## Ti₃V (Cmcm)
PBEsol results
formation energy: 0.06 eV/atom